Simulation summary

Ca3EuCl4F4 (P4mm) by r2SCAN shifted to the HSE06 gap => onset of direct absorption at 1 per μm 3.34 eV, calculated onset above band gap 0.10 eV, onset of direct absorption at 10 per μm 9.36 eV, direct absorption at 589 nm 0.00 per μm, efficiency of an ideal solar cell 0.5 μm thick by direct absorption 1.7 %